Simulation summary

crystal	symmetry	system	functional	remark	result	observed
Ti(0001)/Ba3As2O8(0001) interface	-	-	r2SCAN+rVV10	this method failed a lab check: work of separation	work of separation 0.956 J/m²	-
Ni5Pt2Fe2	-	thin film exposing the (100) face, about 12 Å thick (on the ordered crystal's own axes)	HISS	-	density of states within about 0.2 eV of the Fermi level 0.258 states/eV per atom; spin polarisation near the Fermi level -11.97 %; largest spin moment on one atom 3.352 μB	-
Co4LaB4	P4_2/n, #86	(100) surface plane, outermost layer a half-occupied layer of La, subsurface Co	r2SCAN meta-GGA	-	outer atoms move out from slab middle (La) -0.10 Å	-
GaSc2P	Cmcm, #63	-	r2SCAN meta-GGA	-	elastic constant (C44) 50.6 GPa; elastic constant (C55) 89.7 GPa; elastic constant (C66) 48.7 GPa	-
CoZrC	P-62m, #189	-	r2SCAN meta-GGA	-	elastic constant (C11) 378 GPa; elastic constant (C12) 147 GPa; elastic constant (C13) 165 GPa; elastic constant (C33) 411 GPa; elastic constant (C44) 157 GPa	-
AlFe6Ge	P4/mmm, #123	-	r2SCAN meta-GGA	-	magnetisation 1.77 T; spin polarisation at Fermi level 26 %	-
Sr14NaB5N15	P4/m, #83	neutral N vacancy (V_N), N-rich	r2SCAN meta-GGA	-	formation energy 0.36 eV	-
Sc3MgRu4	R-3m	-	r2SCAN meta-GGA	-	formation energy -0.36 eV/atom	-
GaCuGe2P4	Pc, #7	-	r2SCAN+rVV10	-	bulk modulus 93 GPa	-
In2SiF6	P6_3mc, #186	-	r2SCAN meta-GGA	-	energy above hull 22 meV/atom; cohesive energy 4.37 eV/atom; density 4.30 g/cm³	-
V2Sr3Se7	I4/mmm, #139	-	PET-OMat-S (machine-learned potential)	-	lowest optical phonon at the zone centre (negative if imaginary) -82.27 cm⁻¹	-
chalcopyrite SnCdP2	I-42d, #122	on the r2SCAN+rVV10 structure	r2SCAN+rVV10's gap plus its shift to 300 K, by r2SCAN's harmonic phonons, and in part a learned potential's expansion of a structure that it relaxed and DFT didn't	-	calculated band gap 0.69 eV	band gap = 1.17 eV (chalcopyrite, 298 K, direct)